According to a learned potential, harmonic, at constant volume, on a structure that the potential relaxed and DFT didn't, WZr2Ge2 (space group #127) (element: Ge) has a constant-volume heat capacity C_V at 298 K (MLIP, harmonic approximation) of 116.0 J/(mol K). At the PET-MAD, harmonic, at constant volume, on a structure that the potential relaxed and DFT didn't level, ZnAuNb (space group #194) shows a constant-volume heat capacity C_V at 298 K (MLIP, harmonic approximation) of 72.0 J/(mol K).